First-principles data

At the DFT-r2SCAN level, ZrHfSc$_2$O in P4/mmm shows a permittivity at 633 nm (ε1) of -4.1 and a permittivity at 633 nm (ε2) of 19.